Simulation summary

Calculations on Cu<sub>3</sub>IrNb<sub>4</sub> (space group P4/mmm) with RPBE yield a volume of the conventional unit cell (8 atoms) of 125.5 Å³.

With r²SCAN, we obtain for Ca<sub>2</sub>InPd<sub>2</sub> (space group C2/c) a volume of the conventional unit cell of 458.4 Å³ and a number of atoms in the cell of 20.

Calculations on Ag<sub>4</sub>CaSb<sub>2</sub> (space group R-3m) with PET-OMAD-S (machine-learned potential) yield a volume of the conventional unit cell (hexagonal axes) of 446.3 Å³ and a number of formula units Z of 3.

With PET-MAD-S 1.6 (machine-learned potential), we obtain for ordered Cd<sub>0.375</sub>Mg<sub>0.625</sub>Te (space group R3m) a volume of the conventional unit cell (hexagonal axes, 48 atoms) of 1645 Å³ and a volume per atom of 34.27 Å³.

Calculations on baddeleyite-type NOTa with GGA-PBE yield a volume of the conventional unit cell (12 atoms) of 130.7 Å³.

Calculations on AlF<sub>6</sub>Sr (space group R-3m) with r²SCAN yield a volume of the conventional unit cell (hexagonal axes, 24 atoms) of 289.2 Å³.

Calculations on CoHoSi (space group P4/nmm) with revTPSS yield a volume of the conventional unit cell of 99.42 Å³ and a number of atoms in the cell of 6.

Calculations on MnNiYZn (space group R3m) with HSE yield a volume of the conventional unit cell (hexagonal axes) of 222.1 Å³ and a number of atoms in the cell of 12.

With Stillinger-Weber (force field), we obtain for CdHgSe<sub>4</sub>Zn<sub>2</sub> (space group Pm) a volume of the conventional unit cell of 201.4 Å³ and a number of formula units Z of 1.

With r2SCAN+rVV10, we obtain for KO<sub>2</sub>Tl (space group R-3m) a volume of the conventional unit cell (hexagonal axes, 12 atoms) of 185.6 Å³ and a volume per atom of 15.47 Å³.

Calculations on CSi (space group P-6m2) with GGA-PBEsol yield a volume of the conventional unit cell of 17.89 Å³ and a number of atoms in the cell of 2.

Calculations on BBi<sub>3</sub>Zr<sub>5</sub> (space group P6<sub>3</sub>/mcm) with r²SCAN yield a volume of the conventional unit cell (18 atoms) of 383.2 Å³.